DFT results

With PBEsol, we obtain for Cd2SnZn2Te5 [Imm2] a ΔE_f of -0.27 eV per atom. Calculations on Sc2MoMn [P4mm] with r²SCAN yield a minimum Mo–Mn interatomic distance of 2.57 Å, a minimum Sc–Mo interatomic distance of 2.90 Å and a minimum Sc–Mn interatomic distance of 2.93 Å. With r2SCAN+SOC, we obtain for SrMg2CrN4 [Pmn21] a thermoelectric power of the undoped crystal at 900 K with density-of-states scattering of 560 μV K⁻¹. Calculations on Cu6Zn5In [Cmmm] with r²SCAN yield a density of states at the Fermi energy of 0.23 per eV per atom.